| crystal | space group | theory | result | observed |
|---|---|---|---|---|
| InP3O9 | Cc | HSE06 hybrid DFT | theoretical E_g (direct) 6.64 eV; mass per unit volume 3.30 g cm⁻³; energy relative to competing phases -77 meV atom⁻¹ | density = 3.41 g/cm³ (monoclinic, experimental density) |
| Cl4F2SnTl2 | C2/m | r2SCAN+rVV10 | shortest Tl nearest-neighbour distance 2.917 Å; longest Tl bond length in the first coordination shell 2.917 Å | - |
| AuIr2Zr2 | P4/mbm | r2SCAN meta-GGA | V_zz(Zr) 7.78 ×10²¹ V/m²; η_Q(Zr) 0.47; modulus of the zirconium nuclear quadrupole coupling e²Qq/h 33.1 MHz; frequency of the uppermost Zr NQR line 9.56 MHz | - |
| Fe2IrNi9 | P4/mmm | r2SCAN meta-GGA | volume per atom 11.1 Å³/atom | - |